r²SCAN gives CsCl-type ScIr a DOS(E_F) (with SOC) of 0.16 per eV per atom and an atomisation energy per atom including spin-orbit effects of 6.30 eV atom⁻¹.

r²SCAN gives In1 Sn2 Zr1 (space group P4/mmm) a DOS(E_F) (with SOC) of 0.52 per eV per atom.

r²SCAN gives Eu1 Mn1 Os1 P2 (space group I-4m2) a DOS(E_F) (with SOC) of 0.58 per eV per atom.

r²SCAN predicts that Ca3 Ge4 Pt2 Rh2 (space group Immm) has a DOS(E_F) (with SOC) of 0.39 per eV per atom.

r²SCAN predicts that Au1 Cd2 La1 Pt1 (space group I4mm) has a DOS(E_F) (with SOC) of 0.52 per eV per atom.

r²SCAN gives C4 S8 Ta8 V1 (space group R-3m) a DOS(E_F) (with SOC) of 0.20 per eV per atom and an atomisation energy per atom including spin-orbit effects of 6.73 eV atom⁻¹.

r²SCAN predicts that Mg2 Pt3 Sc1 (space group P4/mmm) has a DOS(E_F) (with SOC) of 0.28 per eV per atom and an atomisation energy per atom including spin-orbit effects of 4.83 eV atom⁻¹.

r2SCAN+rVV10 predicts that Hf1 Pd2 Te3 (space group P21/m) has a DOS(E_F) (with SOC) of 0.62 per eV per atom.

r²SCAN gives Zr4IrAg (space group P4/mmm) a DOS(E_F) (with SOC) of 0.62 per eV per atom.

r²SCAN gives Mg1 Sn2 Y1 (space group P4/mmm) a DOS(E_F) (with SOC) of 0.48 per eV per atom.

r²SCAN gives FeRh2Pt (space group Pmm2) a DOS(E_F) (with SOC) of 1.13 per eV per atom and an atomisation energy per atom including spin-orbit effects of 5.19 eV atom⁻¹.

r²SCAN predicts that Y5Pd2Sb (space group I4/mcm) has a DOS(E_F) (with SOC) of 0.63 per eV per atom.

r²SCAN gives MgAg2Au (space group F-43m) a DOS(E_F) (with SOC) of 0.28 per eV per atom.

r²SCAN predicts that Al4 Ni3 Pt2 (space group C2/m) has a DOS(E_F) (with SOC) of 0.30 per eV per atom and an atomisation energy per atom including spin-orbit effects of 5.00 eV atom⁻¹.

r²SCAN gives Cu4 Hf3 Si4 (space group Immm) a DOS(E_F) (with SOC) of 0.27 per eV per atom and an atomisation energy per atom including spin-orbit effects of 5.27 eV atom⁻¹.

r²SCAN predicts that Ga1 Pt1 Sb1 (space group F-43m) has a DOS(E_F) (with SOC) of 0.30 per eV per atom.